Computed values

Mg2Fe3As [R-3m] was studied in r2SCAN, where its dNN(Fe–As) equals 2.45 Å and its dNN(Mg–Fe) equals 2.88 Å.
orthorhombic SnSb [Cmcm, orthorhombic] was studied in r2SCAN+rVV10, where its dNN(Sn–Sb) equals 2.88 Å.
Within r2SCAN, hexagonal YZnAl [P63/mmc, hexagonal] is found to have a dNN(Zn–Al) of 2.56 Å and a dNN(Y–Zn) of 3.14 Å.
Within r2SCAN+rVV10, monoclinic USn2Cl8 [C2/m, monoclinic] is found to have a dNN(Sn–Cl) of 2.58 Å and a dNN(U–Cl) of 2.59 Å.
tetragonal WO3 [P4/ncc, tetragonal] was studied in r2SCAN, where its dNN(W–O) equals 1.74 Å.
hexagonal Hf6ZnAl2 [P-62m, hexagonal] was studied in r2SCAN, where its dNN(Hf–Zn) equals 2.70 Å and its dNN(Hf–Al) equals 2.90 Å.
monoclinic Gd2SCl4 [C2/c, monoclinic] was studied in r2SCAN, where its dNN(Gd–Cl) equals 2.74 Å and its dNN(Gd–S) equals 2.76 Å.
Within r2SCAN+rVV10, monoclinic BaAuScSe3 [P21/m, monoclinic] is found to have a dNN(Au–Se) of 2.60 Å, a dNN(Sc–Se) of 2.70 Å and a dNN(Ba–Se) of 3.22 Å.
Within r2SCAN, ScMgRuCu [F-43m] is found to have a dNN(Mg–Ru) of 2.73 Å, a dNN(Sc–Cu) of 2.73 Å and a dNN(Sc–Ru) of 2.73 Å.
Within r2SCAN, La3NiZn2 [Pnma] is found to have a dNN(Ni–Zn) of 2.52 Å, a dNN(La–Ni) of 2.72 Å and a dNN(La–Zn) of 3.07 Å.
rhombohedral Sn5(PO4)6 [R-3, rhombohedral] was studied in r2SCAN, where its dNN(P–O) equals 1.52 Å and its dNN(Sn–O) equals 2.00 Å.
tetragonal Au2Se [P4/nmm, tetragonal] was studied in r2SCAN+rVV10, where its dNN(Au–Se) equals 2.52 Å.